With r2SCAN meta-GGA, we obtain for MnB4O7 (space group Pmn2_1, orthorhombic) (remark: other calculations of this phase find no net moment) a total spin moment of 5.00 μB per formula unit.
Calculations on Nb2SeO6 (space group P21) with r2SCAN+rVV10 yield a total magnetic moment per formula unit of 0.00 μB.
With r2SCAN meta-GGA, we obtain for ScIr3Sn2 (space group P-6m2) a magnetic moment per formula unit of 0.00 μB.
With GGA-PBEsol, we obtain for FeRhGe (space group P-62m, hexagonal) a net magnetic moment per formula unit of 2.87 μB.